RbZn2BO3Cl2 (R32), at 3 GPa by PBEsol → lowest optical phonon frequency at Γ (imaginary shown as negative) 26.50 1/cm, ⟨ε∞⟩ 2.689, long-wavelength refractive index n∞ averaged over polarisation directions 1.640, Δn (ne − no) -0.027
YScGa2N4 (C2/m), on the lattice of YScIn2N4 by PBEsol → lowest optical phonon frequency at Γ (imaginary shown as negative) -72.36 1/cm, ⟨ε∞⟩ 10.07, long-wavelength refractive index n∞ averaged over polarisation directions 3.173
ScGaF6 (R-3) by r2SCAN → lowest optical phonon frequency at Γ (imaginary shown as negative) 102.6 1/cm, ⟨ε∞⟩ 2.201, long-wavelength refractive index n∞ averaged over polarisation directions 1.484, Δn (ne − no) 0.009
NaLiSn2Br6 (R3), lattice fixed to that of NaLiSn2Cl6 by r2SCAN → lowest optical phonon frequency at Γ (imaginary shown as negative) 45.57 1/cm